1. PdB2SiO6 (R-3): r²SCAN unit-cell volume (hexagonal axes, 30 atoms) 263.8 Å³
2. Ti3Rh2In3 (P-62m, #189): r²SCAN unit-cell volume 140.7 Å³, number of atoms in the cell 8
3. BaSr3Te4 (P4/mmm, #123): MACE-MPA-0 (machine-learned potential) unit-cell volume (8 atoms) 316.7 Å³
4. VCr4Mo2 (C2/m, #12): BEEF-vdW unit-cell volume (Z = 2) 183.5 Å³
5. VN2Br2 (Immm, #71): r2SCAN+rVV10 unit-cell volume 215.6 Å³, number of formula units Z 2
6. InTeI (Pmn21): r2SCAN+rVV10 unit-cell volume 234.8 Å³, number of formula units Z 2, volume per atom 39.13 Å³
7. hP12-WB2: r²SCAN unit-cell volume (12 atoms) 109.6 Å³
8. SnSi3Ge4 (P-4m2, #115): GFN1-xTB (tight binding) unit-cell volume 193.5 Å³, number of formula units Z 1, volume per atom 24.19 Å³
9. AgBi5Te2 (R3m, #160): r2SCAN+rVV10 unit-cell volume (hexagonal axes, 24 atoms) 822.7 Å³
10. Zn3As2O6 (P2_1/c, #14): r²SCAN unit-cell volume (44 atoms) 678.0 Å³, volume per atom 15.41 Å³
11. Ge8SiC (Imm2, #44): GFN1-xTB (tight binding) unit-cell volume 431.6 Å³, number of formula units Z 2, volume per atom 21.58 Å³
12. V3Rh4Pt (Pmma): r²SCAN unit-cell volume 218.9 Å³, number of formula units Z 2
13. Na2PmAcSe4 (P2/m, #10): r2SCAN+rVV10 unit-cell volume (8 atoms) 226.1 Å³
14. Ir2PdGa3 (P4/mmm, #123): r²SCAN unit-cell volume 84.69 Å³, number of formula units Z 1
15. Sn2CSe6 (C222, #21): LDA unit-cell volume 572.4 Å³, number of formula units Z 2
16. AgGaTe2 (C2/m): GGA-PBE (remark: doubtful: it relaxed to a cell whose proportions differ from the given one's by over 8%) unit-cell volume 201.2 Å³, number of atoms in the cell 8
17. MgPd6Ga (P4/mmm, #123): r2SCAN+D3(BJ)-ATM unit-cell volume 118.3 Å³, number of atoms in the cell 8
18. Cu3ZnTe4 (P-43m, #215): r²SCAN unit-cell volume (Z = 1) 192.3 Å³
19. LaOs2 (P6_3/mmc, #194): r²SCAN unit-cell volume (Z = 4) 229.8 Å³
20. MgIn2S4 (Imma, #74): r2SCAN+rVV10 unit-cell volume (Z = 4) 616.6 Å³, volume per atom 22.02 Å³
21. Al2WN4 (P6_3/mmc, #194): r²SCAN unit-cell volume 141.3 Å³, number of formula units Z 2
22. Na4Br3F (Pm-3m, #221): GGA-PBEsol unit-cell volume (8 atoms) 188.3 Å³, volume per atom 23.54 Å³
23. NaTl2Sr(BO3)3 (R3, #146): r²SCAN unit-cell volume (hexagonal axes) 576.0 Å³, number of atoms in the cell 48
24. TaPd2Ni (P4/mmm, #123): PET-OMat-S (machine-learned potential) unit-cell volume 58.56 Å³, number of atoms in the cell 4, volume per atom 14.64 Å³
25. Mn2S3 (R-3c, #167): PET-OMat-S (machine-learned potential) unit-cell volume (hexagonal axes, 30 atoms) 460.2 Å³
26. Au3In2Bi2 (C2/m, #12): r²SCAN unit-cell volume (Z = 2) 354.1 Å³
27. Cu8Te3SeS4 (P1, #1): GGA-PBEsol unit-cell volume (16 atoms) 305.3 Å³, volume per atom 19.08 Å³
28. Yb2RuOsO6 (C2/m, #12): r²SCAN unit-cell volume (Z = 2) 233.2 Å³
29. Dy3ThRu3 (R3m, #160): r²SCAN unit-cell volume (hexagonal axes) 464.9 Å³, number of atoms in the cell 21
30. RbCaAs (P4/nmm, #129): r²SCAN unit-cell volume 210.9 Å³, number of atoms in the cell 6
31. Mg3Cu4Zn2 (C2/m): r²SCAN unit-cell volume 524.5 Å³, number of atoms in the cell 36, volume per atom 14.57 Å³
32. TiNbMn4 (P6_3mc, #186): r²SCAN unit-cell volume 172.9 Å³, number of atoms in the cell 12